Within r²SCAN+rVV10, GeSe (space group F-43m) is found to have an energy relative to the Pmma structure of 351.9 meV/atom.